We ran r²SCAN+rVV10 on Bi2YK3S6 (C2/m, #12) and found that its minimum Y–S interatomic distance is 2.77 Å, its minimum Bi–S interatomic distance is 2.84 Å and its minimum K–S interatomic distance is 3.15 Å.
We ran r2SCAN on Al6Ge5 (R-3c, #167) and found that its smallest germanium–germanium separation d_min is 2.48 Å and its minimum Al–Ge interatomic distance is 2.50 Å.
When C32H26N2O2S4 (P-1) is calculated with r²SCAN+rVV10, the minimum C–H interatomic distance is 1.08 Å, the minimum C–O interatomic distance is 1.22 Å, the smallest carbon–carbon separation d_min is 1.36 Å, the minimum C–N interatomic distance is 1.37 Å and the minimum C–S interatomic distance is 1.64 Å.
When Al4GdPr3O12 (R32, #155) is calculated with r2SCAN, the minimum Al–O interatomic distance is 1.89 Å, the minimum Gd–O interatomic distance is 2.35 Å and the minimum Pr–O interatomic distance is 2.43 Å.